monoclinic RbSrBeBr$_5$ [C2/c, no. 15] by r2SCAN+rVV10 -> cell volume per atom 34.5 A^3/atom
orthorhombic La$_3$SnO [Imm2, no. 44] by r2SCAN+rVV10 (remark: metallic, and in good metals electrons carry most of the heat) -> carrier thermal conductivity LσT at 300 K calculated with PBEsol 6.4 W/m-K, B/G 2.33, longitudinal acoustic velocity 3.66 km s⁻¹, v$_t$ 1.91 km s⁻¹, average sound velocity 2.14 km s⁻¹, Debye temperature θ$_D$ 210 K, minimum lattice thermal conductivity 0.45 W/m-K
rhombohedral ScCu$_4$ZnAl$_2$ [R-3m, no. 166] by DFT-r2SCAN -> real part of the dielectric function at 633 nm -5.7, imaginary part of the dielectric function at 633 nm 15
orthorhombic Ag$_2$S [P2$_1$2$_1$2$_1$, no. 19], hole transport by r2SCAN + spin-orbit coupling (remark: The undoped crystal's own electrons and holes change the coefficient by 10 μV/K or more up to 10²⁰ per cm³ at 300 K, up to 10²⁰ at 600 K and up to 10²⁰ at 900 K, and the second set's often at heavier doping and lower temperature too. Those values, of which some even have their sign reversed, hang on the overlap, and on giving electrons and holes the same relaxation time. r2SCAN can close a real gap. HSE06 gives these bands a gap of 0.11 eV) -> (S²σ/τ)_max at T = 300 K subject to abs(S) ≥ 100 μV/K 4.4 ×10¹⁰ W/(m K² s), (S²σ/τ)_max at T = 600 K subject to abs(S) ≥ 100 μV/K 19 ×10¹⁰ W/(m K² s)
Cr6RuSi [Pm-3] by DFT-r2SCAN (remark: With all its spins parallel, the crystal lies 59 meV per spin above this order in r2SCAN, which is far less than in the model. So its spins don't follow the model, and none of these values can be relied on) -> Curie–Weiss temperature -3170 K
N2O4 [P21/c] by r2SCAN+rVV10 -> elastic stiffness constant C$_{46}$ -3.2 GPa
Nb(100) on top of Ca$_4$P$_2$O(001) by r2SCAN+rVV10 (remark: this method failed a lab check: work of separation) -> work of separation per unit area 1.36 J m-2
Li2CdSiS4 [Pmn21], N on S's site, site 2a at 0 0.69 0.34 by r2SCAN with HSE06 band edges (remark: further charges may be stable) -> luminescence band width at 300 K for capture of an electron by the defect with charge 0 0.52 eV
orthorhombic Ni$_3$V$_2$O$_8$ [Cmce, no. 64] by r2SCAN+U -> elastic stiffness constant C$_{44}$ 64.5 GPa, elastic stiffness constant C$_{55}$ 75.6 GPa, elastic stiffness constant C$_{66}$ 68.9 GPa
orthorhombic K$_2$P$_3$ [Fmmm, no. 69], n-type carriers by r2SCAN + spin-orbit coupling (remark: The undoped crystal's own electrons and holes change the coefficient by 10 μV/K or more up to 10¹⁸ per cm³ at 900 K, and the second set's often at heavier doping and lower temperature too. Those values hang on the gap, and on giving electrons and holes the same relaxation time. r2SCAN usually makes a gap too narrow. HSE06 gives these bands a gap of 1.28 eV) -> (PF/τ)_max (300 K) 5.9 ×10¹⁰ W/(m K² s), (PF/τ)_max (600 K) 18 ×10¹⁰ W/(m K² s), (PF/τ)_max (900 K) 34 ×10¹⁰ W/(m K² s)
Sc8CP3Se3 [R-3m] by DFT-r2SCAN -> formation energy per atom -1.55 eV per atom
monoclinic AcBrCl$_2$ [Pm, no. 6] by r2SCAN+rVV10 -> Bader volume averaged over Ac sites 23.1 Å^3, Bader volume averaged over Br sites 34.9 Å^3, Bader volume averaged over Cl sites 28.9 Å^3
rhombohedral GaSb [R-3m, no. 166], +1% axial strain in the [0001] direction by PET-MAD-S 1.6 (machine-learned potential) -> energy difference ΔE with respect to the unstrained lattice 0.755 meV/atom, applied uniaxial stress (σ > 0 for tension) 0.848 GPa
orthorhombic Sr$_3$Pt$_3$Ga$_8$ [Immm, no. 71] by DFT-r2SCAN -> Sr 4d PDOS at E$_F$ (states/eV/Sr atom) 0.19, Pt 5d PDOS at E$_F$ (states/eV/Pt atom) 0.14, Ga 4s PDOS at E$_F$ (states/eV/Ga atom) 0.028, Ga 4p PDOS at E$_F$ (states/eV/Ga atom) 0.22
tetragonal Rb$_2$Cu$_2$TiS$_4$ [P4$_2$/mcm, no. 132] by DFT-r2SCAN -> rubidium 4p occupation number per atom 6.0, occupied Rb 4p band center relative to the valence band maximum -11.21 eV, copper 3d occupation number per atom 9.7, occupied Cu 3d band center relative to the valence band maximum -1.83 eV, titanium 3d occupation number per atom 2.8, occupied Ti 3d band center relative to the valence band maximum -2.67 eV
tetragonal Zr$_2$Rh [I4/mmm, no. 139] by DFT-r2SCAN -> elastic stiffness constant C$_{11}$ 214 GPa, elastic stiffness constant C$_{12}$ 118 GPa, elastic stiffness constant C$_{13}$ 106 GPa, elastic stiffness constant C$_{33}$ 187 GPa, elastic stiffness constant C$_{44}$ 62.1 GPa, elastic stiffness constant C$_{66}$ 54.1 GPa
triclinic C$_{23}$H$_{28}$NO$_3$P [P1, no. 1] by r2SCAN+rVV10 shifted to the HSE06 gap -> n at 589 nm along the indicatrix axis 44° from the crystallographic c axis 1.65, refractive index n at 32° from [100] (λ = 589 nm) 1.75, n at 589 nm along the indicatrix axis 50° from the crystallographic c axis 1.83
monoclinic MgV$_8$O$_{20}$ [Pm, no. 6] by r2SCAN+U+rVV10 -> saturation magnetization 0.066 T, spin polarization at E$_F$ 100 %
tetragonal WMo$_2$O$_6$ [P4$_2$/mnm, no. 136], (100) facet, O-terminated, with 2 O beneath, from the bulk band edges by DFT-HSE06 -> CBM depth below vacuum 5.08 eV
Cu3InO6 [R-3] by DFT-r2SCAN -> formation energy per atom -0.69 eV per atom
triclinic CsAg$_2$AuBr$_8$ [P-1, no. 2] by r2SCAN+rVV10 -> theoretical minimum direct band gap with spin-orbit coupling 0.88 eV
monoclinic Na$_2$Ti$_6$O$_{13}$ [C2/m, no. 12] by r2SCAN shifted to the HSE06 gap -> refractive index along the a axis at 589 nm 2.13, b-axis refractive index at 589 nm 2.14, refractive index at 589 nm normal to the ab plane 2.25
tetragonal Ta$_2$Te [P4/nmm, no. 129] by anisotropic Eliashberg theory in r2SCAN -> anisotropic Eliashberg T$_c$ (r2SCAN) 11.4 K
monoclinic C$_5$H$_4$N$_4$O [P2$_1$/c, no. 14] by r2SCAN+rVV10 -> density of states effective mass for electrons 5.0 m_e, CB effective density of states at 300 K 2.8e+20 cm⁻³, ΔE to next CB 0.00 eV, effective mass (holes) 7.8 m_e, density-of-states mass m$_d$* for holes 8.4 m_e, effective density of states for holes at T = 300 K 6.1e+20 cm⁻³
trigonal Sc$_6$AsN$_5$ [P31m, no. 157] by DFT (LDA) (remark: doubtful: it relaxed to a cell whose proportions differ from the given one's by over 8%) -> cell volume per atom 14.9 A^3/atom
CrGeIrO6 [P42nm], 193Ir Mössbauer spectrum by DFT-r2SCAN -> Ir isomer shift δ (vs. Ir metal) -0.39 mm/s
rhombohedral SrAl$_2$O(BO$_3$)$_2$ [R-3c, no. 167] by DFT-r2SCAN -> Sr-projected mean phonon frequency 127 cm^-1, Al-projected mean phonon frequency 487 cm^-1, B-projected mean phonon frequency 918 cm^-1, O-projected mean phonon frequency 504 cm^-1
cubic Ca$_3$Ti$_2$Si$_3$O$_{12}$ [Ia-3d, no. 230] by r2SCAN+U -> energy above hull (E$_{hull}$) 0.0 meV/atom, crystal density 3.63 g/cm³
kesterite Cu$_2$BeSnSe$_4$, temperature: 300 K by DFT-r2SCAN -> phonon frequency at which cumulative κ$_{lat}$ reaches 50% of the total 35 cm^-1, phonon frequency at which cumulative κ$_{lat}$ reaches 90% of the total 61 cm^-1
orthorhombic Rb$_2$CoCl$_4$ [Pnma, no. 62], (001) facet, Rb-terminated, with 2 Cl beneath by r2SCAN+U+rVV10 -> azimuthally averaged tensile surface stress 0.0 N/m
orthorhombic K$_2$SbO$_2$(PO$_4$) [Pnma, no. 62] by DFT-r2SCAN -> net magnetization 0.00 μ_B/atom
tetragonal HfV$_2$Ga$_4$ [I4/mmm, no. 139], (100) facet, terminated by 2 Ga, with HfV$_2$ beneath by DFT-r2SCAN -> azimuthally averaged tensile surface stress 3.0 N/m